## Ca₂Ni₃Rh (R3̄m, no. 166)
r2SCAN results
CIELAB lightness L*: 80
CIELAB a*: 1
yellowness (b*): 6
chroma in the CIE L*a*b* colour space: 6

## BaTiF₆(112̄0)/InI(010)
r2SCAN+rVV10 results
interfacial work of separation: 0.233 J/m²
minimum distance across the interface d_min: 2.91 Å
interfacial dipole: 0.141 eV

## cubic zinc telluride, Zn_Te, in the growth that favours it most
r2SCAN+rVV10 with HSE06 band edges results
defect formation energy of the -4 charge state for EF at the valence band edge: 10.96 eV

## Cu4LiI5 (R-3m)
GFN1-xTB (tight binding) results
C33: 91.34 GPa
C44: 29.42 GPa
νH: 0.304
longitudinal wave velocity of the polycrystalline aggregate: 4.030 km/s
transverse wave speed cT in a polycrystalline solid: 2.140 km/s
Debye temperature from elastic wave velocities: 244.8 K

## Sc6Au5 (Immm), (100) surface
r2SCAN results
surface energy σ: 1.20 J/m²

## ordered Ta₀.₅Nb₀.₅WC (Pm, no. 6)
PBEsol results
remark: without LO-TO splitting
highest phonon wavenumber at q = 0 (without LO–TO splitting): 705 1/cm

## magnesium aluminate spinel (Fd3̄m, no. 227), Si_Al, in the growth that favours it most
r2SCAN with HSE06 band edges results
remark: further charges may be stable
formation energy ΔEf with the Fermi level at the center of the bandgap: -0.07 eV

## InGeO₃ (P3̄1m, no. 162), N_O
r2SCAN with HSE06 band edges results
remark: further charges may be stable
E_ZPL (hole capture, initial charge -1): 1.74 eV

## MnNiPd3 (Cmcm)
r2SCAN+SOC results
m_orb(Ni) for M ∥ b: 0.050 Bohr magnetons

## coulsellite (Na₃CaMg₃AlF₁₄), electron transport
r2SCAN+SOC results
thermoelectric power at room temperature and a carrier density of 1e+18 cm⁻³: -421 μV K⁻¹
thermoelectric power at room temperature and a carrier density of 1e+19 cm⁻³: -229 μV K⁻¹
thermoelectric power at room temperature and a carrier density of 1e+20 cm⁻³: -76 μV K⁻¹

## CaAl (Cmcm)
PBEsol results
lowest zone-center optical phonon frequency (negative if imaginary): 142.4 1/cm

## ZrRu₃C (Pm3̄m, no. 221)
MACE-MPA-0 (machine-learned potential) results
E_form: -0.31 eV/atom